[r2SCAN+D3(BJ)-ATM] ordered Zr0.25Ti0.75O2 (#65): unit cell volume (24 atoms) = 262.6 Å³
[DFT-r2SCAN] La3Ga (#221): volume of the unit cell = 120.1 Å³, number of atoms in the cell = 4, volume per atom = 30.02 Å³
[DFT-r2SCAN] lithium yttrium tungstate (#13): conventional cell volume = 291.8 Å³, number of atoms in the cell = 24
[vdW-DF-cx] rhombohedral Sb2Se3 (R-3m): volume of the unit cell (hexagonal axes) = 403.7 Å³, number of atoms in the cell = 15, volume per atom = 26.92 Å³
[DFT-r2SCAN] Hf5ZrC6 (#12): unit-cell volume = 302.2 Å³, number of atoms in the cell = 24
[r2SCAN+rVV10] CaHg3Cl8 (#8): cell volume V (24 atoms) = 772.1 Å³
[DFT-r2SCAN] V2W2GeC3 (#187): conventional cell volume = 88.40 Å³, number of atoms in the cell = 8, volume per atom = 11.05 Å³
[r2SCAN+D3(BJ)-ATM] LaPdGe2Si (#107): unit-cell volume (10 atoms) = 193.4 Å³
[PET-OMat-S (machine-learned potential)] PdTe5 (#2): unit cell volume (Z = 1) = 178.3 Å³
[optB88-vdW] HfInS2 (#166): volume of the conventional unit cell (hexagonal axes, Z = 3) = 301.5 Å³
[MACE-MPA-0+D3(BJ) (machine-learned potential)] K2CuBiBr6 (#225): unit cell volume = 1296 Å³, number of atoms in the cell = 40
[DFT (LDA)] Pd (Fm-3m): unit-cell volume = 56.64 Å³, number of atoms in the cell = 4, volume per atom = 14.16 Å³
[HISS] Ti2V10CrMo3 (#47): cell volume V = 219.3 Å³, number of formula units Z = 1
[PET-OMat (a learned potential that was trained on PBE), at its own relaxed structure and not DFT's] Pd2HfIn (Fm-3m): conventional cell volume (16 atoms) = 286.2 Å³, volume per atom = 17.89 Å³
[r2SCAN+rVV10] Ba4GeTe2 (#55): volume of the conventional unit cell = 616.0 Å³, number of atoms in the cell = 14, volume per atom = 44.00 Å³
[r2SCAN+rVV10] Hf5CuSb3 (#193): volume of the conventional unit cell = 356.9 Å³, number of atoms in the cell = 18, volume per atom = 19.83 Å³